r2SCAN predicts that Pb2ZnTeO6 in No. 12 has a density of 9.07 g/cm³, an energy above competing phases of 33 meV/atom and a cohesive energy of 3.94 eV/atom. r2SCAN+rVV10 predicts that Pb2ZrTiO6 in R3 has a volume of 13.3 Å³ per atom.